Formula	Symmetry	Functional	Result
V$_2$HfAs	Cmcm	PBEsol+DMFT	Sommerfeld coefficient γ 6.836 mJ/(mol K²)
Mo$_4$V$_3$Ti$_4$	C2/m	r²SCAN	formation energy relative to the convex hull 40 meV atom⁻¹; cohesive energy 5.09 eV per atom; DOS at the Fermi level 0.93 per eV per atom; unenhanced Sommerfeld coefficient γ 24.2 mJ/(mol K²); ρ 7.15 g cm⁻³